DFT results

rhombohedral HBO (R-3c) by DFT-PBE → volume of the conventional unit cell (hexagonal axes, Z = 18) 996.8 Å³